Simulation summary

| compound | symmetry | method | unit-cell volume (Z = 4) [Å³] | volume per atom [Å³] |
|---|---|---|---|---|
| Er2AlTe | Cmcm | r2SCAN meta-GGA | 419.8 | 26.24 |